Computed values

According to r2SCAN with HSE06 band edges, a Se-on-In antisite defect in Cu₂InBSe₄ (I-4) has a 0–0 transition energy for hole capture starting from charge state -1 of 0.92 eV, a Franck–Condon relaxation energy on hole trapping by the -1 charge state of 0.31 eV, an average phonon energy ⟨ħω⟩ for hole trapping at a defect of charge -1 of 7 meV, a lower bound on the electron–phonon coupling strength (Huang–Rhys S) for hole capture at defect charge -1 of 42.5, a classical energy barrier for hole capture by multiphonon emission at charge -1 of 0.30 eV and a peak emission energy E_em for hole capture at charge -1 (if radiative) of 0.61 eV.